Calculated properties

TiC<sub>2</sub> (titanium dicarbide) (space group P6/mmm); PET-OMat-S (machine-learned potential) (remark: doubtful: it relaxed to a cell whose proportions differ from the given one's by over 8%); lowest zone-center optical phonon frequency (negative if imaginary) -442.9 cm^-1